Computed values

Compound, Symmetry, System, Theory, Lattice thermal conductivity [W/mK], Lattice thermal conductivity κ_pure of isotopically pure material [W/mK], Lattice thermal conductivity at a grain size of 100 nm [W/mK], Lattice thermal diffusivity (D_lat) [mm²/s], Volumetric heat capacity at constant volume [MJ/(m³ K)], Specific-heat-weighted anharmonic phonon linewidth in percent of frequency
Cu₆GeMoS₈, "P6₃mc, no. 186", at 600 K, r2SCAN meta-GGA, 2.8, 2.9, 1.7, 1.3, 2.14, 6.0
omeiite (OsAs₂), "Pnnm, no. 58", at 300 K, r2SCAN meta-GGA, 29, 30, 16, 13, 2.24, 0.34